Computed values

half-Heusler LiZnAs [F-43m] | the RPA on the volume (on r²SCAN's orbitals) | volume in the random-phase approximation: 17.39 Å³/atom